First-principles data

Within DFT-r2SCAN, Ta6Co16Si7 (space group Fm-3m) is found to have a principal component of the electric field gradient at the tantalum site of 11.2 ×10²¹ V/m², a ηQ(Ta) of 0.00, an absolute value of eQV_zz/h at the tantalum nucleus of 857 MHz and a highest Ta NQR frequency of 184 MHz.
Within DFT-r2SCAN, rhombohedral ZnGa12Al7 (space group No. 148) is found to have a crystallographic density Dx of 5.10 g/cm3.
Cd4SnS3Se2 (space group Imm2) was studied in DFT-HSE06, where its formation energy from the elements equals -0.57 eV atom⁻¹.
cubic Ba2TiTaO6 (space group No. 225) was studied in DFT-r2SCAN, where its formation energy from the elements equals -3.33 eV atom⁻¹.
Within HSE06 with spin–orbit coupling, hole carriers in triclinic Bi6Ti3TeO18 (space group No. 1) is found to have a S (600 K, doping 1e+18 cm⁻³) of 774 μV/K, a S (600 K, doping 1e+19 cm⁻³) of 576 μV/K, a S (600 K, doping 1e+20 cm⁻³) of 377 μV/K and a S (600 K, doping 1e+21 cm⁻³) of 179 μV/K.
Within DFT-r2SCAN, a self-localized hole in cubic KH (space group No. 225) is found to have a polaron stabilization energy of 0.85 eV, a height of the level above the top of the valence band of 3.92 eV and an energy cost of the lattice distortion of 3.07 eV.
trigonal GaSiTe2 (space group No. 156) was studied in r²SCAN+D4, where its formation energy from the elements equals 0.04 eV atom⁻¹.
monoclinic Ni2V2O7 (space group No. 14) was studied in derived from the RPA on the spins' coupling (on r²SCAN+U's orbitals) (remark: too small to rank the orders), where its EFM − E_AFM for the lowest antiparallel configuration (RPA) equals 2.7 meV per magnetic atom.
CoCu14Ga (space group Amm2) was studied in DFT-r2SCAN, where its number of 3d electrons per cobalt atom in filled states equals 7.9, its centre of gravity of the occupied Co 3d states with respect to the Fermi energy equals -2.11 eV, its number of 3d electrons per copper atom in filled states equals 9.8, its centre of gravity of the occupied Cu 3d states with respect to the Fermi energy equals -3.05 eV, its number of 4s electrons per gallium atom in filled states equals 1.4 and its centre of gravity of the occupied Ga 4s states with respect to the Fermi energy equals -7.31 eV.
Within r²SCAN with HSE06 band edges, Al incorporated on the Ge sublattice (Al_{Ge}) in orthorhombic CdGeAsP (space group No. 24) (at the allowed chemical potentials that minimize its formation energy) is found to have a charge-state +1 formation energy (EF at the VB maximum) of 1.37 eV, a charge-state 0 formation energy (EF at the VB maximum) of 0.84 eV and a charge-state -1 formation energy (EF at the VB maximum) of 0.85 eV.
Within DFT-r2SCAN, AgScP2O7 (space group P21/c) (at 300 K) is found to have a phonon thermal conductivity of 1.0 W/(m K), a lattice thermal conductivity without isotope scattering of 1.0 W/(m K), a lattice thermal conductivity of a polycrystal with 100 nm grains of 1.0 W/(m K), a lattice component of thermal diffusivity of 0.48 mm²/s and an isochoric heat capacity per unit volume of 2.17 MJ/(m³ K).
Within r²SCAN+rVV10, Ag(001) on top of Ca-terminated CaZrO3(010) (remark: this method failed a lab check: a work of adhesion's change between two substrates) is found to have an ideal work of separation (W_sep) of 0.77 J/m^2, a min(W_sep, 2γ_metal) of 0.77 J/m^2 and an equilibrium wetting angle θeq of 114 deg.
Within DFT-r2SCAN, orthorhombic Ti2BN (space group No. 63) is found to have a Drude plasma frequency of 3.8 eV, an rms electron speed at EF of 0.39 ×10⁶ m/s, a logarithmic moment ωln of the Eliashberg function of 35 meV, an Allen–Dynes root-mean-square phonon frequency ω2 of 45 meV, a product λ⟨ω²⟩ of electron-phonon coupling strength and mean-square phonon energy of 760 meV² and a phonon energy at which the cumulative electron-phonon coupling λ(ω) reaches half its total of 32 meV.
amorphous Ta–Si (62 at.% Ta and 38 at.% Si) was studied in DFT-r2SCAN (remark: a learned potential made the glass), where its cv (harmonic, 500 K) equals 0.195 J/g·K and its cv (harmonic, 600 K) equals 0.198 J/g·K.
monoclinic Li4ZnH6 (space group No. 9) was studied in r²SCAN shifted to the HSE06 gap, where its zero-frequency electronic refractive index equals 1.79, its clamped-ion dielectric permittivity ε(∞) equals 3.20, its RI at 589 nm equals 1.84, its Δn (long-wavelength limit) equals 0.032, its birefringence at 589 nm equals 0.037 and its Abbe value equals 23.
Within DFT (LDA), tetragonal Sc2Ga2AlAs5 (space group No. 119) is found to have a calculated band-gap energy of 0.67 eV.
MgAl2Te3Se (space group P1) was studied in r²SCAN and r²SCAN+rVV10, where its largest ωLO among the polar modes equals 364 cm^-1.
Within DFT-r2SCAN, tetragonal Sc6HfAl (space group No. 123) is found to have a calculated band-gap energy of 0.00 eV.
Within DFT-r2SCAN, tetragonal Ni2AuIn (space group No. 123) is found to have an average interband contribution to Im(ε) in the 800–2500 nm range of 55.
Within DFT-PBEsol, a (110) film of Ni2AgSi (about 8 Å thick (on the ordered crystal's own axes), with Au for the outermost Ag) is found to have an electronic DOS in a window of about ±0.2 eV centered on the Fermi energy of 0.511 states/eV per atom.
Li4Tm3YSe8 (space group R-3m) was studied in DFT-r2SCAN, where its volume equals 22.6 Å³ per atom.
monoclinic Ga2AlTe3 (space group No. 12) was studied in DD-r²SCANH with spin-orbit coupling, where its calculated band-gap energy equals 2.11 eV.
Within r²SCAN+rVV10, monoclinic C7H10CuF6NS2 (space group No. 15) is found to have a formation energy from the elements of -0.59 eV atom⁻¹.
rhombohedral NaCa15Y31GeO64 (space group No. 160) was studied in DFT-r2SCAN, where its crystallographic density Dx equals 4.24 g/cm3, its E_hull (compound itself excluded from the hull) equals 74 meV per atom and its cohesive energy Ec equals 6.63 eV atom⁻¹.
Within r²SCAN+rVV10, trigonal La3Te2S (space group No. 164) is found to have a principal component of the electric field gradient at the tellurium site of 2.52 ×10²¹ V/m², a ηQ(Te) of 0.00, a principal component of the electric field gradient at the sulfur site of -0.57 ×10²¹ V/m², a ηQ(S) of 0.00, an absolute value of eQV_zz/h at the sulfur nucleus of 0.949 MHz and a highest S NQR frequency of 0.475 MHz.
Al incorporated on the Mg sublattice (Al_{Mg}) in orthorhombic MgSnAsP (space group No. 24) was studied in DFT-HSE06, where its (+/0) CTL above the VBM equals 1.70 eV and its (+/0) CTL below the CBM equals 0.02 eV.
Within DFT-r2SCAN, orthorhombic Y2Ir3Pd2B4 (space group No. 69) is found to have a principal component of the electric field gradient at the boron site of 1.39 ×10²¹ V/m², a ηQ(B) of 0.65, an absolute value of eQV_zz/h at the boron nucleus of 1.36 MHz and a highest B NQR frequency of 0.728 MHz.
YWN3 (space group Pm) (at 300 K) was studied in DFT-r2SCAN, where its κph ∥ a equals 14 W/(m K), its κ_lat (b axis) equals 25 W/(m K) and its c-axis phonon thermal conductivity kph equals 15 W/(m K).
Within DFT-r2SCAN, monoclinic Ga2Ti2O7 (space group No. 14) is found to have a B/G of 2.93, a vl of 5.51 km s⁻¹, a S-wave velocity VS of 2.67 km s⁻¹, a Debye velocity of 3.00 km s⁻¹, a Debye temperature of 384 K and a minimum lattice contribution to the thermal conductivity of 1.1 W/(m K).
Within r²SCAN+U, triclinic PbIn2CrF8 (space group No. 2) is found to have a closest Cr–F contact distance of 1.95 angstrom, a closest In–F contact distance of 2.13 angstrom and a closest Pb–F contact distance of 2.44 angstrom.
Within DFT-r2SCAN, rhombohedral Sc5Zr2TiN8 (space group No. 166) is found to have an incompressibility of 234 GPa.
triclinic CaAsO3 (space group No. 1) was studied in DFT-r2SCAN, where its m*_DOS (electrons) equals 3.1 m_0, its effective density of states for electrons at T = 300 K equals 1.4e+20 cm^-3, its gap to the next-higher conduction band equals 1.64 eV, its hole effective mass equals 2.5 m_0, its DOS effective mass m*_DOS (holes) equals 3.1 m_0 and its effective density of states for holes at T = 300 K equals 1.4e+20 cm^-3.